| formula | symmetry | method | unit cell volume [Å³] | number of atoms in the cell |
|---|---|---|---|---|
| Ni3Pd2Pt2Fe | P2/m | HISS | 110.1 | 8 |